Simulation summary

compound	space group	method	average DOS within approximately ±0.4 eV of the Fermi level [states/eV per atom]	total-energy difference E − E(ordered P4/mmm) [meV/atom]
TaNbAl6	Amm2, No. 38	GGA-PBEsol	0.172	-0.151